## orthorhombic Ti$_2$NbMoN$_2$ [Imm2, No. 44], lattice parameters set to Ti$_2$VMoN$_2$ values
HISS results
DOS within ~0.2 eV of E$_F$: 0.317 states/eV per atom

## orthorhombic V$_5$Cu [Cmmm, No. 65], (010) facet, thickness t = 6.0 Å
BEEF-vdW results
DOS within ~0.2 eV of E$_F$: 1.953 states/eV per atom